compound & symmetry & theory & field gradient Vzz (Zn) [×10²¹ V/m²] & field gradient's asymmetry (Zn) & quadrupole coupling size (Zn) [MHz] & highest NQR line (Zn) [MHz] & field gradient Vzz (C) [×10²¹ V/m²] & field gradient's asymmetry (C) \\
\hline
Nb4ZnC2Sb & P-6m2 & r2SCAN & -8.68 & 0.00 & 25.6 & 7.68 & 0.08 & 0.00 \\